DFT-LDA predicts that AsNbO4 (#65) has a unit-cell volume of 138.9 Å³, a number of atoms in the cell of 12 and a volume per atom of 11.57 Å³.
HSE predicts that TaAu2 (#194) has a unit cell volume (Z = 2) of 105.1 Å³.
PBE+D3(BJ) predicts that TaWS2Se2 (P3m1) has a volume of the conventional unit cell (6 atoms) of 116.0 Å³ and a volume per atom of 19.34 Å³.
Stillinger-Weber (force field) gives wurtzite cadmium(II) telluride a unit cell volume (4 atoms) of 137.7 Å³.